crystal  symmetry  case  theory  remark  result  experiment
Ti4Mn3Co  P4/mmm  -  r2SCAN  -  small-sphere absorption in water over the 400–700 nm range 9.2 μm²/μm³; small-sphere absorption in water over the 700–1350 nm range 4.4 μm²/μm³  -
Fd-3m NdPt2(100) on I-4 ZnGa2Se4(100)  -  -  r²SCAN+rVV10 with HSE06 band edges  this method failed a lab check: a barrier's change between two metals on one substrate; 4f levels left out  Schottky barrier Φn 0.896 eV; Schottky barrier Φp 1.53 eV  -
InTeCl  P21/c  -  r²SCAN+rVV10  -  ∂Eg/∂p -4.7 meV/GPa; theoretical V(dE_g/dV) 0.08 eV; theoretical direct-gap volume deformation potential aV -0.11 eV; B 17.5 GPa  -
layered perovskite distrontium ruthenate  -  -  AM05  -  DOS within ~0.2 eV of EF 0.489 states/eV per atom  -
La4PtAu  P2_1/m  -  r2SCAN  -  elastic constant C46 -4.3 GPa  -
Cu2GeTe3(010) on top of AlInAs2(100) [zincblende (110)]  -  -  r²SCAN+rVV10 with HSE06 band edges  this method failed a lab check: a barrier's change between two metals on one substrate  Schottky barrier Φn 0.98 eV; Schottky barrier Φp 0.42 eV  -
ScCu2Zn  P63/mmc  -  r2SCAN  -  wavelength at the reflectance minimum 530 nm; reflectance at the dip 43 %  -
Fe5N  P2/m  -  r2SCAN  -  magnetic moment 2.26 Bohr magnetons per atom  -
BaYFe2O5  Pmma  -  r²SCAN+U  -  elastic constant C44 45.3 GPa; elastic constant C55 43.0 GPa; elastic constant C66 117 GPa  -
KPbLaCl6  P4_2nm  -  r²SCAN+rVV10  -  mean K Bader volume 20.9 Å^3; mean Pb Bader volume 24.6 Å^3; mean La Bader volume 21.1 Å^3; mean Cl Bader volume 37.2 Å^3  -
γ-CuI  F-43m  -  LDA  -  theoretical minimum direct band gap 1.173 eV  band gap 3.0 eV
rock-salt BaO  Fm-3m  -  r²SCANh  -  C33 134 GPa; C44 35.2 GPa; C66 35.2 GPa  C44 35.5 GPa (single crystal, 293 K, ultrasonic)
Sc4N3  R-3m  (01-15) face  r2SCAN  -  surface energy 1.58 J/m^2  -
Nb5As3  Pnma  -  r2SCAN  -  average interband contribution to Im(ε) in the 800–2500 nm range 50  -
Cs3HF2  I4/mmm  -  r²SCAN+rVV10  -  ΔE_hull 9 meV per atom; E_coh per atom 3.11 eV/atom; mass density 4.43 g/cm³  -
ZnZr4N5  Pmm2  -  r²SCAN-L  -  cell volume per atom 14.0 Å³/atom  -